Simulation summary

r2SCAN+rVV10 run on amorphous Ge0.4Se0.39S0.21 (remark: a learned potential made the glass; this method failed its lab check; its conductivities tend to be low) finished: Allen-Feldman thermal conductivity (100 K) = 0.158 W/(m K), Allen-Feldman thermal conductivity (150 K) = 0.171 W/(m K), Allen-Feldman thermal conductivity (200 K) = 0.177 W/(m K), Allen-Feldman thermal conductivity (250 K) = 0.180 W/(m K), Allen-Feldman thermal conductivity (400 K) = 0.184 W/(m K), Allen-Feldman thermal conductivity (500 K) = 0.185 W/(m K)
r2SCAN+rVV10 run on amorphous Te0.3Sb0.28Ge0.22Si0.2 (remark: a learned potential made the glass; this method failed its lab check; its conductivities tend to be low) finished: Allen-Feldman thermal conductivity (600 K) = 0.157 W/(m K)
r2SCAN+rVV10 run on amorphous hafnium lanthanum oxynitride (Hf0.61La0.39O0.921N0.589) (remark: a learned potential made the glass; this method failed its lab check; its conductivities tend to be low) finished: Allen-Feldman thermal conductivity (100 K) = 0.411 W/(m K), Allen-Feldman thermal conductivity (150 K) = 0.538 W/(m K), Allen-Feldman thermal conductivity (200 K) = 0.632 W/(m K), Allen-Feldman thermal conductivity (250 K) = 0.697 W/(m K), Allen-Feldman thermal conductivity (400 K) = 0.800 W/(m K), Allen-Feldman thermal conductivity (500 K) = 0.832 W/(m K)